When Zr6Rh5Au (Immm) is calculated with r2SCAN meta-GGA, the energy of formation is -0.7 eV per atom.

We ran r2SCAN+rVV10 on Ag2CdSiSe3S (Cm) and found that its energy of formation is -0.4 eV per atom.

When Pt3GaSi5 (#44) is calculated with r2SCAN meta-GGA, the energy of formation is -0.5 eV per atom.

We ran PBEsol+D3(BJ) on LiAlSe2 (#140) (remark: doubtful: it includes the strain energy of another functional's geometry) and found that its energy of formation is -0.9 eV per atom.

We ran r2SCAN meta-GGA on Ni6Pd2Pt (P42/mnm) and found that its energy of formation is 0.0 eV per atom.

When Sc3Ag2Ga4 (#12) is calculated with r2SCAN meta-GGA, the energy of formation is -0.5 eV per atom.

When La2Ag3Ga4Al (P-4m2) is calculated with r2SCAN meta-GGA, the energy of formation is -0.5 eV per atom.

When BaHfV2O8 (#164) is calculated with BEEF-vdW, the energy of formation is -3.0 eV per atom.

When RbKS (Pnma) is calculated with r2SCAN meta-GGA, the energy of formation is -1.2 eV per atom.

When CaB4O7 (P21/c) is measured, the formation enthalpy is -3340.9 kJ/mol (298 K). When α-CaB4O7 is calculated with r2SCAN meta-GGA, the energy of formation is -2.8 eV per atom.

When AcO(OH) (#4) is calculated with r2SCAN meta-GGA, the energy of formation is -2.7 eV per atom.

We ran r2SCAN meta-GGA on La8CoIrPt2 (P2/m) and found that its energy of formation is -0.6 eV per atom.

When AlP (F-43m) is measured, the formation enthalpy is -164.4 kJ/mol (cubic, 298 K). We ran RPA on zinc-blende AlP (with r2SCAN cell and atomic positions) and found that its energy of formation is -0.8 eV per atom.

We ran vdW-DF-cx on LaAl2B2 (#164) and found that its energy of formation is -0.2 eV per atom.

We ran r2SCAN+rVV10 on RbErCdBr6 (#163) and found that its energy of formation is -1.7 eV per atom.

We ran rMS-RPBEl on chalcopyrite BeSiAs2 (I-42d) and found that its energy of formation is -0.3 eV per atom.

When KFe2P4 (#139) is calculated with r2SCAN meta-GGA, the energy of formation is -0.3 eV per atom.

When Y4O (#221) is calculated with OFR2, the energy of formation is -1.1 eV per atom.

When MoGeAs (#153) is calculated with r2SCAN+rVV10, the energy of formation is 0.1 eV per atom.

Experimentally, Rb2S (Fm-3m) has a formation enthalpy of -361 kJ/mol (298 K). When antifluorite Rb2S (Fm-3m) is calculated with r2SCAN+D4, the energy of formation is -1.2 eV per atom.

When Al2SbBi (#122) is calculated with DFT (PBEsol), the energy of formation is 0.0 eV per atom.

When C15H11Cl2NOS (#2) is calculated with r2SCAN+rVV10, the energy of formation is -0.1 eV per atom.

We ran r2SCAN+U on CrGeSbO6 (P42nm) and found that its energy of formation is -2.0 eV per atom.

We ran r2SCAN+rVV10 on Sr3As4O12Cl2 (#148) and found that its energy of formation is -2.1 eV per atom.

We ran RPA@r2SCAN on VSiW (#107) and found that its energy of formation is -0.2 eV per atom.

We ran r2SCAN meta-GGA on AlSnTaO6 (#102) and found that its energy of formation is -2.7 eV per atom.

We ran r2SCAN meta-GGA on HfMo3O6 (#12) and found that its energy of formation is -2.2 eV per atom.

When YB12H12 (C2/c) is calculated with r2SCAN meta-GGA, the energy of formation is -0.3 eV per atom.

We ran r2SCAN meta-GGA on SmPt2Si2 (#129) and found that its energy of formation is -1.2 eV per atom.

We ran r2SCAN meta-GGA on SrPtIn2 (#63) and found that its energy of formation is -0.8 eV per atom.

When BaNi3O4 (#65) is calculated with DFT (PBEsol) (remark: not the ground state), the energy of formation is -1.3 eV per atom.

We ran r2SCAN meta-GGA on CdZnSeS (#160) and found that its energy of formation is -0.8 eV per atom.